Computed values

SrGa$_{2}$HfO$_{6}$ in R32, #155 / DFT-PBEsol / unit cell volume (hexagonal axes, 30 atoms): 330.6 Å³
NbVN$_{2}$ in P$\bar{6}$m2, #187 / PET-OMat-S (machine-learned potential) / unit cell volume (4 atoms): 39.63 Å³
CuBO$_{2}$ in R$\bar{3}$m, #166 / DFT-r2SCAN / unit cell volume (hexagonal axes, Z = 3): 90.12 Å³
Hf$_{3}$Mn$_{5}$Zn$_{2}$ in Amm2, #38 / PET-OMat-S (machine-learned potential) / unit cell volume (Z = 2): 295.7 Å³
Na2SiP2 in Ibam / DFT-r2SCAN / unit cell volume (20 atoms): 434.8 Å³
LiMgRhCl$_{6}$ in R3, #146 / DFT-r2SCAN / unit cell volume (hexagonal axes, 27 atoms): 598.9 Å³
K$_{2}$NiF$_{6}$ in Fm$\bar{3}$m, #225 / r²SCAN+U / unit cell volume (36 atoms): 519.5 Å³
TiNbN2 in P-6m2 / DFT-PBE / unit cell volume (Z = 1): 41.57 Å³ / volume per atom: 10.39 Å³
rock-salt PbSe in Fm-3m / revPBE / unit cell volume: 247.0 Å³ / number of formula units Z: 4
Sc2Se3 in R-3m / r²SCAN+rVV10 / unit cell volume (hexagonal axes, Z = 3): 363.4 Å³ / volume per atom: 24.23 Å³
CaTe in P63/mmc / DFT-r2SCAN / unit cell volume (8 atoms): 261.4 Å³
Mo$_{2}$RhCu in P4/mmm, #123 / PET-OMAD-S (machine-learned potential) / unit cell volume (4 atoms): 55.21 Å³
ZrS$_{3}$ in P2$_{1}$/m, #11 / rev-vdW-DF2 / unit cell volume (8 atoms): 166.1 Å³
SrFeSbO$_{5}$ in C2/c, #15 / DFT-r2SCAN / unit cell volume: 438.4 Å³ / number of atoms in the cell: 32
Pd4Se5S3 in R3 / SevenNet-0 (machine-learned potential) / unit cell volume (hexagonal axes): 689.0 Å³ / number of formula units Z: 3
Hf$_{7}$SiO$_{16}$ in P1, #1 / PBE0 / unit cell volume (48 atoms): 539.5 Å³
Na$_{2}$La$_{2}$Ti$_{3}$O$_{10}$ in I4/mmm, #139 / DFT-PBE / unit cell volume (Z = 2): 431.5 Å³ / volume per atom: 12.69 Å³
HgZn$_{4}$SSe$_{4}$ in R3m, #160 / HSE12s / unit cell volume (hexagonal axes, 30 atoms): 709.7 Å³ / volume per atom: 23.66 Å³
Ba$_{2}$Pd$_{2}$Ga in R$\bar{3}$m, #166 / r²SCAN+rVV10 / unit cell volume (hexagonal axes): 477.8 Å³ / number of formula units Z: 3 / volume per atom: 31.85 Å³
OsBiSb in Pmn21 / DFT-r2SCAN / unit cell volume: 137.8 Å³ / number of formula units Z: 2
Pb$_{4}$SnSTe$_{4}$ in R$\bar{3}$m, #166 / DFT-r2SCAN / unit cell volume (hexagonal axes, 30 atoms): 977.0 Å³
La3Ga2 in I4/mmm / DFT-PBEsol / unit cell volume: 267.7 Å³ / number of atoms in the cell: 10
Mg$_{2}$Au$_{5}$ in C2/c, #15 / DFT-r2SCAN / unit cell volume: 488.3 Å³ / number of formula units Z: 4 / volume per atom: 17.44 Å³
Mg$_{2}$HgZn$_{3}$O$_{6}$ in P3m1, #156 / DFT-HSE06 / unit cell volume (12 atoms): 152.8 Å³
RbGe$_{3}$As$_{3}$ in Pnma, #62 / DFT-r2SCAN / unit cell volume: 775.3 Å³ / number of formula units Z: 4
La$_{2}$C$_{2}$As$_{4}$ClF in Pm, #6 / DFT-r2SCAN / unit cell volume (Z = 1): 251.1 Å³
LiHAs$_{2}$O$_{6}$ in R32, #155 / PBE+D3 / unit cell volume (hexagonal axes): 253.3 Å³ / number of formula units Z: 3
TiCuAg$_{2}$ in P4/nmm, #129 / DFT-r2SCAN / unit cell volume (Z = 4): 252.5 Å³ / volume per atom: 15.78 Å³
Y$_{2}$Ni$_{2}$Sn in Immm, #71 / DFT-PBEsol / unit cell volume: 192.6 Å³ / number of formula units Z: 2
Co2SiGe2 in P-3m1 / SevenNet-l3i5 (machine-learned potential) / unit cell volume (Z = 1): 66.36 Å³ / volume per atom: 13.27 Å³
La4CoAg in P21/m / DFT-r2SCAN / unit cell volume (12 atoms): 355.8 Å³
ScYAlN3 in P-3m1 / PET-OMAD-S (machine-learned potential) / unit cell volume (12 atoms): 134.5 Å³